| formula | symmetry | method | result |
|---|---|---|---|
| BaAuSe2 | P4mm | r²SCAN+rVV10 | Vzz at the Ba nucleus -3.49 ×10²¹ V/m²; quadrupole asymmetry parameter for barium 0.00; magnitude of CQ(Ba) 19.9 MHz; frequency of the uppermost Ba NQR line 9.95 MHz; Vzz at the Se nucleus 46.0 ×10²¹ V/m²; quadrupole asymmetry parameter for selenium 0.23 |
| Zr₃NiPd₃As₄ | Pm, No. 6 | r2SCAN meta-GGA | Vzz at the Ni nucleus -1.01 ×10²¹ V/m²; quadrupole asymmetry parameter for nickel 0.49; magnitude of CQ(Ni) 3.94 MHz; frequency of the uppermost Ni NQR line 2.05 MHz |
| MgGaCrO₄ | P4₁22, No. 91 | r²SCAN+U | Vzz at the Mg nucleus 0.079 ×10²¹ V/m²; quadrupole asymmetry parameter for magnesium 0.75; magnitude of CQ(Mg) 0.380 MHz; frequency of the uppermost Mg NQR line 0.105 MHz; Vzz at the Ga nucleus -2.04 ×10²¹ V/m²; quadrupole asymmetry parameter for gallium 0.01 |
| ScTe | P4/nmm, No. 129 | r²SCAN+rVV10 | Vzz at the Sc nucleus 1.19 ×10²¹ V/m²; quadrupole asymmetry parameter for scandium 0.00; magnitude of CQ(Sc) 6.31 MHz; frequency of the uppermost Sc NQR line 1.35 MHz; Vzz at the Te nucleus 5.49 ×10²¹ V/m²; quadrupole asymmetry parameter for tellurium 0.00 |
| Sc₅GeSb₂ | Pnma, No. 62 | r2SCAN meta-GGA | Vzz at the Ge nucleus 4.53 ×10²¹ V/m²; quadrupole asymmetry parameter for germanium 0.14; magnitude of CQ(Ge) 21.5 MHz; frequency of the uppermost Ge NQR line 3.57 MHz; Vzz at the Sb nucleus -4.48 ×10²¹ V/m²; quadrupole asymmetry parameter for antimony 0.91 |
| Sc₂HfRh₃ | P4/mmm, No. 123 | r2SCAN meta-GGA | Vzz at the Sc nucleus -0.06 ×10²¹ V/m²; quadrupole asymmetry parameter for scandium 0.00; magnitude of CQ(Sc) 0.339 MHz; frequency of the uppermost Sc NQR line 0.073 MHz; Vzz at the Hf nucleus 2.60 ×10²¹ V/m²; quadrupole asymmetry parameter for hafnium 0.00 |
| Ba₆AgP | P3̄1c, No. 163 | r2SCAN meta-GGA | Vzz at the Ba nucleus -14.0 ×10²¹ V/m²; magnitude of CQ(Ba) 79.6 MHz; frequency of the uppermost Ba NQR line 39.9 MHz |
| HfTi₃N₂ | C2/m, No. 12 | r2SCAN meta-GGA | Vzz at the Hf nucleus 3.58 ×10²¹ V/m²; quadrupole asymmetry parameter for hafnium 0.68; magnitude of CQ(Hf) 292 MHz; frequency of the uppermost Hf NQR line 59.4 MHz |
| Ca₂LaIr₂ | Immm, No. 71 | r2SCAN meta-GGA | Vzz at the Ca nucleus 1.06 ×10²¹ V/m²; quadrupole asymmetry parameter for calcium 0.44; magnitude of CQ(Ca) 1.05 MHz; frequency of the uppermost Ca NQR line 0.220 MHz |
| Sr3GeO5 | P4/ncc | r2SCAN meta-GGA | Vzz at the Ge nucleus -3.02 ×10²¹ V/m²; quadrupole asymmetry parameter for germanium 0.00; magnitude of CQ(Ge) 14.3 MHz; frequency of the uppermost Ge NQR line 2.38 MHz |
| MnFeN₂ | I4̄2d, No. 122 | r2SCAN meta-GGA | Vzz at the Mn nucleus -1.34 ×10²¹ V/m²; quadrupole asymmetry parameter for manganese 0.00; magnitude of CQ(Mn) 10.7 MHz; frequency of the uppermost Mn NQR line 3.21 MHz; Vzz at the Fe nucleus 0.60 ×10²¹ V/m²; quadrupole asymmetry parameter for iron 0.00 |
| AgSF | P-1 | r2SCAN meta-GGA | Vzz at the Ag nucleus -6.00 ×10²¹ V/m²; quadrupole asymmetry parameter for silver 0.68; Vzz at the S nucleus 10.9 ×10²¹ V/m²; quadrupole asymmetry parameter for sulfur 0.07; magnitude of CQ(S) 18.2 MHz; frequency of the uppermost S NQR line 9.12 MHz |